compound, case, functional, cleaving energy [J/m2]
lizardite-1T (Mg3H4Si2O9), "atomically thin sheet, 2 ML", SevenNet-l3i5+D3(BJ) (machine-learned potential), 0.80